Computed values

[r2SCAN+U] CaMn2F6 in I4/mmm: volume of the conventional unit cell (Z = 2) = 218.7 Å³
[PBE+D3(BJ)] ordered GaSe0.875S0.125 in P3m1, No. 156: conventional cell volume (16 atoms) = 386.9 Å³
[r2SCAN+D4] antimony tribromide in C2/m, No. 12: cell volume (16 atoms) = 547.3 Å³
[r2SCAN] fluorite-type nickel disilicide: unit cell volume (12 atoms) = 156.1 Å³
[r2SCAN] lithium tungstate in P2_12_12_1, No. 19: unit-cell volume (28 atoms) = 286.4 Å³
[r2SCAN] Mg3Pt4Al7 in C2/m, No. 12: unit cell volume (28 atoms) = 474.6 Å³, volume per atom = 16.95 Å³
[MACE-MPA-0 (machine-learned potential)] ordered HgS0.25Te0.75 in C2/m, No. 12: unit cell volume = 445.6 Å³, number of atoms in the cell = 16
[r2SCAN] Gd3Si3B in Imm2, No. 44: volume of the unit cell (14 atoms) = 269.8 Å³
[PBEsol] FeSb4 in C2/m, No. 12: unit cell volume (10 atoms) = 244.8 Å³, volume per atom = 24.48 Å³
[PET-OMat-S (machine-learned potential)] ScCu2Si2 in P4/nmm, No. 129: unit cell volume (Z = 2) = 147.6 Å³
[HSE06] La2Al3Si in Pmm2, No. 25: unit cell volume = 144.6 Å³, number of atoms in the cell = 6
[r2SCAN+U+rVV10] Li2MnCl4 in Imma, No. 74: volume of the unit cell = 564.5 Å³, number of formula units Z = 4